DFT results

| formula | space group | method | single-crystal elastic constant C12 [GPa] | single-crystal elastic constant C13 [GPa] | single-crystal elastic constant C33 [GPa] | single-crystal elastic constant C44 [GPa] | largest local magnetic moment (spin contribution) [Bohr magnetons] | isotropic Poisson ratio (VRH) |
|---|---|---|---|---|---|---|---|---|
| rhombohedral Ca1 Co1 Cu2 | R3m, No. 160 | DFT-PBEsol | 64.86 | 18.35 | 104.8 | 14.83 | 1.000 | 0.289 |